Simulation summary

r2SCAN meta-GGA run on Sc2Co12P7 (P-6) finished: site magnetic moment (max.) = 1.19 μB, volume magnetization μ0M = 0.30 T, Fermi-level spin polarization magnitude = 23 %, energy of the lowest non-ferromagnetic order relative to the ferromagnetic state = 18 meV per magnetic atom